Compound  Space group  Method  Energy above hull [meV/atom]  Cohesive energy [eV/atom]  Density [g/cm³]  Formation energy with spin-orbit coupling [eV/atom]
C₁₂H₁₄F₃NO₄SSn  #2  r2SCAN+rVV10  294  4.65  2.02  -0.465